Computed values

At the r2SCAN meta-GGA level, Na2SiSO6 (space group R3) shows a formation energy per atom of -1.8 eV/atom.
At the OFR2 level, NiRuF6 (space group P312) (-3% [1-100] uniaxial strain) shows an electronic DOS in a window of about ±0.2 eV centered on the Fermi energy of 0.595 states/eV per atom, a DOS spin polarization near E_F of -99.99 % and a highest spin magnetic moment among all atomic sites of 1.709 μ_B.
At the MS0 level, AgBC4P4 (space group P-43m) shows a hole effective mass m_h* harmonically averaged over directions of 2.218 m_0.
According to r2SCAN meta-GGA, HfPt2Cu (space group Pmmn) has an average QTAIM charge of Hf of 1.92 e, an average QTAIM charge of Pt of -1.00 e and an average QTAIM charge of Cu of 0.07 e.